Computed values

compound, space group, case, functional, remark, ΔH_f [eV per atom]
IrTeBr, No. 160, -, LDA, -, -0.35
LaPd2P2, No. 129, -, r²SCAN, -, -1.07
La6CuSb2, No. 189, -, r²SCAN+rVV10, -, -0.73
famatinite-type In0.75Ga0.25As, No. 121, -, TM, doubtful: it includes the strain energy of another functional's geometry, -0.20
SrRh2GeSi, No. 129, -, r²SCAN, -, -0.83
InGaS3, No. 36, -, r²SCAN+rVV10, -, -0.80
Eu2W3O12 (europium(III) tungstate), No. 15, -, r²SCAN, -, -2.65
ordered Hf1.5Ti1.5Al, No. 25, 1/1 superlattice, r²SCAN, -, -0.23
MgSc3O, No. 221, -, GGA-PBEsol, -, -1.30
Pd5Au2Te, I4/mmm, -, r²SCAN, -, -0.16
BeHgZn2S4, No. 160, -, HSE, doubtful: it includes the strain energy of another functional's geometry, -0.73
Rb2Ho2HfS6, No. 12, -, r²SCAN+rVV10, -, -2.10
Mn3FeRh12, No. 123, -, r²SCAN, -, -0.19
BiCuSnO2S, P4/nmm, -, rev-vdW-DF2, -, -0.98
AlB3P2Sb2, No. 35, -, LDA, -, 0.17
NiCo2Ti3(PO4)6, No. 146, -, r²SCAN+U, -, -2.53